We ran r²SCAN on Nb2Ta2Pb3O13 (No. 51) and found that its density ρ is 7.74 g/cm^3, its decomposition energy (negative if stable) is 0 meV per atom and its E_coh is 6.28 eV atom⁻¹. When tungsten disilicide (No. 63) is calculated with GGA-PBE, the density ρ is 8.82 g/cm^3, the decomposition energy (negative if stable) is 410 meV per atom, the E_coh is 5.77 eV atom⁻¹ and the total density of states (TDOS) at EF is 0.36 per eV per atom. As measured, WSi2 (C11b, I4/mmm) has a density of 9870 kg/m³. We ran r²SCAN on AlInSi2O6 (No. 4) and found that its density ρ is 3.04 g/cm^3, its decomposition energy (negative if stable) is 38 meV per atom and its E_coh is 6.00 eV atom⁻¹. We ran r²SCAN on KFe2As2 (I4/mmm) and found that its density ρ is 4.62 g/cm^3, its decomposition energy (negative if stable) is -80 meV per atom and its E_coh is 3.58 eV atom⁻¹. When ReWB2 (No. 38) is calculated with r²SCAN, the density ρ is 16.00 g/cm^3, the decomposition energy (negative if stable) is 161 meV per atom, the E_coh is 7.19 eV atom⁻¹ and the total density of states (TDOS) at EF is 0.39 per eV per atom. We ran r²SCAN on HfMoC2 (P-4m2) and found that its density ρ is 8.780 g/cm^3, its mean distance to the closest neighbouring atom is 2.059 Å, its lattice parameter a is 3.411 Å, its c lattice constant is 4.853 Å and its mean distance between the molybdenum site and the 4 closest atoms is 2.023 Å. We ran GGA-PBE on CrO2H (Pnnm) and found that its density ρ is 4.53 g/cm^3, its decomposition energy (negative if stable) is 31 meV per atom and its E_coh is 4.76 eV atom⁻¹. When CrO2H (Pnnm) is measured, the density is 4.574 g/cm³ (guyanaite, calculated from X-ray cell). When Mn3O10S2 (No. 14) is calculated with r²SCAN, the density ρ is 3.58 g/cm^3, the decomposition energy (negative if stable) is 62 meV per atom and the E_coh is 4.65 eV atom⁻¹. When HgAs2 (No. 98) is calculated with r²SCAN, the density ρ is 7.46 g/cm^3, the E_coh is 2.04 eV atom⁻¹ and the total density of states (TDOS) at EF is 0.11 per eV per atom. When LuScFe3Co (R-3m) is calculated with r²SCAN, the density ρ is 8.25 g/cm^3, the decomposition energy (negative if stable) is 3 meV per atom, the E_coh is 4.71 eV atom⁻¹ and the total density of states (TDOS) at EF is 0.29 per eV per atom. We ran r2SCAN+D4 on zirconium triiodide (No. 193) and found that its density ρ is 5.00 g/cm^3 and its decomposition energy (negative if stable) is 7 meV per atom. When it is measured, the density is 5.18 g/cm³ (hexagonal). When Ag2GeS3 (No. 36) is calculated with r²SCAN, the density ρ is 4.76 g/cm^3, the decomposition energy (negative if stable) is 0 meV per atom and the E_coh is 3.38 eV atom⁻¹. Measurements on Ag2GeS3 (Cmc21) find a density of 4.82 g/cm³ (orthorhombic, experimental). We ran r²SCAN on Sr12Ni2Sn5 (P-6) and found that its density ρ is 4.31 g/cm^3, its E_coh is 2.99 eV atom⁻¹ and its total density of states (TDOS) at EF is 0.36 per eV per atom. When Mn4Li3O7 (No. 146) is calculated with r²SCAN, the density ρ is 4.62 g/cm^3, the decomposition energy (negative if stable) is 35 meV per atom and the E_coh is 4.80 eV atom⁻¹. When Tc3Nb3Na2Te6 (No. 6) is calculated with r2SCAN+rVV10, the density ρ is 6.68 g/cm^3, the decomposition energy (negative if stable) is -39 meV per atom and the E_coh is 4.72 eV atom⁻¹. When RhNb (No. 123) is calculated with GGA-PBE, the density ρ is 10.24 g/cm^3, the decomposition energy (negative if stable) is -15 meV per atom, the E_coh is 6.78 eV atom⁻¹ and the total density of states (TDOS) at EF is 0.85 per eV per atom.